First-principles data

When V5Sn (space group Cmmm) is calculated with r²SCAN, the volume is 15 Å³ per atom.
We ran r²SCAN on DyMoB4 (space group Pbam, No. 55) and found that its electron DOS effective mass is 1.6 m₀, its effective DOS Nc (T = 300 K) is 5.2e+19 cm^-3, its energy difference between the first and second conduction bands is 0.05 eV, its valence-band hole effective mass is 0.46 m₀, its hole DOS mass mdh is 1.3 m₀ and its effective density of states in the valence band at 300 K is 3.6e+19 cm^-3.